Simulation summary

Al3PAs2 [P3m1, No. 156] was studied in PBEsol, where its unit-cell parameter a equals 3.970 angstrom, its length of lattice vector c equals 9.725 angstrom, its mass density equals 3.275 g/cm³, its average nearest-neighbour interatomic distance equals 2.414 angstrom, its shortest Al–neighbor distance in the first coordination shell equals 2.374 angstrom and its longest Al bond length in the first coordination shell equals 2.460 angstrom. Experiment gives InTe (Fm-3m) a = 6.16 Å (NaCl type, made at high pressure and temperature). Experiment gives InTe (tetragonal, I4/mcm) a density of 6.29 g/cm³. Within PBEsol, rock-salt InTe is found to have a unit-cell parameter a of 6.159 angstrom, a mass density of 6.893 g/cm³ and an average nearest-neighbour interatomic distance of 3.079 angstrom. BaTiGe [P4/nmm] (-0.8% biaxial strain in the (001) plane) was studied in r2SCAN, where its unit-cell parameter a equals 4.269 angstrom, its length of lattice vector c equals 10.64 angstrom, its mass density equals 4.417 g/cm³, its average nearest-neighbour interatomic distance equals 2.889 angstrom, its shortest Ti–neighbor distance in the first coordination shell equals 2.613 angstrom and its longest Ti bond length in the first coordination shell equals 2.613 angstrom. When AuAl2 (fcc, Fm-3m) at ambient pressure is measured, the density is 7.71 g/cm³ (X-ray density from lattice constant). When AuAl2 (fluorite, Fm-3m) at ambient pressure is measured, a = 6.012 Å. Within PBEsol, fluorite-type AuAl2 (at 2.5 GPa) is found to have a unit-cell parameter a of 5.962 angstrom, a mass density of 7.866 g/cm³, an average nearest-neighbour interatomic distance of 2.581 angstrom, a shortest Au–neighbor distance in the first coordination shell of 2.581 angstrom, a longest Au bond length in the first coordination shell of 2.581 angstrom and a relative volume variation of -2.059 %.